Calculated properties

| compound | space group | functional | remark | result |
|---|---|---|---|---|
| cubic AcP | Fm-3m, no. 225 | HSEsol | - | conventional cell volume 243.8 Å³; number of formula units Z 4 |
| cubic Nb3Cu | Pm-3n, no. 223 | AM05 | - | cell volume V (Z = 2) 129.0 Å³ |
| tetragonal BaAg2As2 | I4/mmm, no. 139 | PBEsol | - | cell volume V (Z = 2) 226.9 Å³; volume per atom 22.69 Å³ |
| hexagonal Hf3Ru3SiP2 | P-62m, no. 189 | r2SCAN | - | unit cell volume 135.6 Å³; number of formula units Z 1 |
| orthorhombic BaRu2Ga5 | Immm, no. 71 | SevenNet-l3i5 (machine-learned potential) | doubtful: it relaxed to a cell whose proportions differ from the given one's by over 8% | unit cell volume (Z = 2) 358.2 Å³ |
| rhombohedral CaMn3O6 | R3, no. 146 | PBEsol | - | cell volume V (hexagonal axes) 307.5 Å³; number of formula units Z 3 |
| rock-salt GaN | Fm-3m | GFN1-xTB (tight binding) | - | volume of the unit cell (8 atoms) 87.80 Å³ |
| orthorhombic TiWSi4 | Amm2, no. 38 | PBE | - | volume of the conventional unit cell (Z = 2) 169.3 Å³ |